crystal & symmetry & method & result \\
\hline
TiIrGa & P-62m, #189 & r²SCAN & nearest neighbours (Ir–Ga) 2.56 Å; nearest neighbours (Ti–Ir) 2.71 Å \\
Li3PuBr8 & C2/m, #12 & r2SCAN+rVV10 & nearest neighbours (Li–Br) 2.63 Å; nearest neighbours (Pu–Br) 2.75 Å \\
PtIn10Se10 & Pbam, #55 & r2SCAN+rVV10 & nearest neighbours (In–Se) 2.52 Å; nearest neighbours (Pt–In) 2.61 Å \\
Cs2RbGaSb2 & Ibam, #72 & r2SCAN+rVV10 & nearest neighbours (Ga–Sb) 2.76 Å; nearest neighbours (Rb–Sb) 3.60 Å; nearest neighbours (Cs–Sb) 3.68 Å \\
KCo(SeO4)2 & C2/m, #12 & r2SCAN+U & nearest neighbours (Se–O) 1.61 Å; nearest neighbours (K–O) 2.81 Å \\
Hg3Te2I2 & C2/c, #15 & r2SCAN+rVV10 & nearest neighbours (Hg–Te) 2.70 Å; nearest neighbours (Hg–I) 3.02 Å \\
Sr4HfN4 & P-1, #2 & r²SCAN & nearest neighbours (Hf–N) 2.07 Å; nearest neighbours (Sr–N) 2.56 Å \\
ZrNiC & P-62m & r²SCAN & nearest neighbours (Ni–C) 2.24 Å; nearest neighbours (Zr–C) 2.40 Å \\
LaAuIn2 & Cmcm, #63 & r²SCAN & nearest neighbours (Au–In) 2.89 Å; nearest neighbours (La–Au) 3.23 Å \\
C10H10N4OS & P-1, #2 & r2SCAN+rVV10 & nearest neighbours (H–O) 0.99 Å; nearest neighbours (H–N) 1.03 Å; nearest neighbours (C–H) 1.08 Å; nearest neighbours (C–N) 1.29 Å; nearest neighbours (C–O) 1.34 Å; nearest neighbours (N–N) 1.36 Å \\
Cs3CdMn2Cl9 & P-3m1, #164 & r2SCAN+U+rVV10 & nearest neighbours (Mn–Cl) 2.53 Å; nearest neighbours (Cd–Cl) 2.62 Å; nearest neighbours (Cs–Cl) 3.62 Å \\
ScNiPdAu & I-4m2, #119 & r²SCAN & nearest neighbours (Ni–Au) 2.77 Å; nearest neighbours (Sc–Ni) 2.77 Å; nearest neighbours (Sc–Pd) 2.77 Å \\
Ca2La & Cm, #8 & r²SCAN & nearest neighbours (La–La) 3.70 Å; nearest neighbours (Ca–La) 3.83 Å; nearest neighbours (Ca–Ca) 3.85 Å \\
Tl3PbPu2Te6 & C2/m & r2SCAN+rVV10 & nearest neighbours (Pu–Te) 3.10 Å; nearest neighbours (Pb–Te) 3.23 Å; nearest neighbours (Tl–Te) 3.36 Å \\
BiCu3Cr4O12 & Im-3 & r2SCAN+U & nearest neighbours (Cr–O) 1.93 Å; nearest neighbours (Cu–O) 1.96 Å; nearest neighbours (Bi–O) 2.57 Å \\
Ti8In2C3N3 & P-3m1, #164 & r²SCAN & nearest neighbours (Ti–C) 2.05 Å; nearest neighbours (Ti–N) 2.07 Å; nearest neighbours (Ti–In) 2.98 Å \\
Ba2CuZn3Ga4 & P-4m2, #115 & r²SCAN & nearest neighbours (Cu–Ga) 2.55 Å; nearest neighbours (Zn–Ga) 2.55 Å; nearest neighbours (Ba–Zn) 3.44 Å \\
InGeF3 & P2_1, #4 & r2SCAN+rVV10 & nearest neighbours (Ge–F) 1.84 Å; nearest neighbours (In–F) 2.48 Å \\
Na3Eu2(BO3)3 & Amm2, #38 & r²SCAN & nearest neighbours (B–O) 1.37 Å; nearest neighbours (Na–O) 2.31 Å; nearest neighbours (Eu–O) 2.36 Å \\
Ag4Mn3O8 & R32, #155 & r2SCAN+U & nearest neighbours (Mn–O) 1.87 Å; nearest neighbours (Ag–O) 2.19 Å \\
Ag2NbO2(PO4) & C2/m, #12 & r²SCAN & nearest neighbours (P–O) 1.52 Å; nearest neighbours (Nb–O) 1.78 Å; nearest neighbours (Ag–O) 2.27 Å \\
LaRh2Ga2 & I4/mmm, #139 & r²SCAN & nearest neighbours (Rh–Ga) 2.46 Å; nearest neighbours (La–Rh) 3.32 Å \\
BaCaTe2 & C2/m, #12 & r2SCAN+rVV10 & nearest neighbours (Ca–Te) 3.22 Å; nearest neighbours (Ba–Te) 3.38 Å \\
CoPt12In3 & P4/mmm, #123 & r²SCAN & nearest neighbours (Co–Pt) 2.72 Å; nearest neighbours (Pt–Pt) 2.72 Å; nearest neighbours (Pt–In) 2.81 Å \\
C18H18N4O6 & P1, #1 & r2SCAN+rVV10 & nearest neighbours (H–O) 0.98 Å; nearest neighbours (H–N) 1.02 Å; nearest neighbours (C–H) 1.08 Å; nearest neighbours (C–O) 1.23 Å; nearest neighbours (O–N) 1.23 Å; nearest neighbours (C–N) 1.28 Å \\
C10H24BrN2NaO5 & C2, #5 & r2SCAN+rVV10 & nearest neighbours (O–H) 0.98 Å; nearest neighbours (C–H) 1.08 Å; nearest neighbours (C–O) 1.25 Å; nearest neighbours (C–N) 1.50 Å; nearest neighbours (Na–O) 2.24 Å; nearest neighbours (H–Br) 2.73 Å \\
SrZnIn & C2/m, #12 & r²SCAN & nearest neighbours (Zn–Zn) 2.74 Å; nearest neighbours (Zn–In) 2.81 Å; nearest neighbours (Sr–Zn) 3.30 Å \\
CaIn2Te4 & Cccm, #66 & r2SCAN+rVV10 & nearest neighbours (In–Te) 2.79 Å; nearest neighbours (Ca–Te) 3.37 Å \\
Sr2ZnMoO6 & C2/m, #12 & r²SCAN & nearest neighbours (Mo–O) 1.91 Å; nearest neighbours (Zn–O) 2.08 Å; nearest neighbours (Sr–O) 2.52 Å \\
Zr3Bi & P2_1/m, #11 & r²SCAN & nearest neighbours (Zr–Bi) 3.04 Å \\
AgIrF7 & Pnma, #62 & r²SCAN & nearest neighbours (Ir–F) 1.83 Å; nearest neighbours (Ag–F) 2.03 Å \\
Na3CuH4 & Pmn2_1, #31 & r²SCAN & nearest neighbours (Cu–H) 1.62 Å; nearest neighbours (Na–H) 2.15 Å \\